Simulation summary

crystal; symmetry; case; theory; remark; result
TaRhRu2; I-4m2, #119; in the TaRhCu2 lattice; r2SCAN; -; "resistivity from phonons at 300 K (in the basal plane) 13.67 μΩ cm; resistivity from phonons at 300 K (along c) 13.30 μΩ cm; electrons' mean free path at 300 K 5.731 nm"
Ca4SiN4; P21/c, #14; at a temperature of 300 K; r2SCAN; -; "frequency below which heat is carried (50%) 63 cm-1; frequency below which heat is carried (90%) 207 cm-1"
Ca2ZnSb2; Ibam, #72; -; r²SCAN+rVV10; without LO-TO splitting; top optical phonon 209 cm⁻¹
Cu8ZnCoTa6O24; R-3; -; r²SCAN+U; -; "density 8.07 g/cm³; energy above competing phases 76 meV/atom"